| Compound | Space group | Theory | Remark | Energy of mixing from ZnSeF and ZnSF in the C2 structure [meV/atom] |
|---|---|---|---|---|
| F2SSeZn2 | P1 | HISS | doubtful: it includes the strain energy of another functional's geometry | 5.160 |